| crystal | space group | method | magnetic moment [μB/atom] |
|---|---|---|---|
| ScTi$_{2}$Nb | P4/mmm | r2SCAN | 0.00 |
| OsSbS | P2$_{1}$ | r²SCAN+rVV10 | 0.00 |